First-principles data

Calculations on monoclinic Cd2 Hg4 S1 Te6 Zn1 [Cm, monoclinic] with HSEsol (remark: doubtful: it includes the strain energy of another functional's geometry) yield an energy of mixing ΔE_mix (reference states: Cd3Hg4STe6 and Zn3Hg4STe6, both in space group Cm) of -2.154 meV per atom.